* hexagonal NbVN2 in #187: optB86b-vdW volume 9.6 Å^3/atom
* triclinic K2NbO3(OH) in #1: r2SCAN meta-GGA volume 13.4 Å^3/atom